First-principles data

formula	symmetry	method	density [g/cc]	formation energy ΔEcp relative to the most competing phases [meV/atom]	cohesive energy Ec [eV/atom]	density of states at the Fermi energy [per eV per atom]
Nb4 Ti1 Zr1	P-3m1	r²SCAN	7.59	45	5.97	1.25
Eu1 Ga1	C2/m	GGA-PBE	7.07	-10	2.78	0.96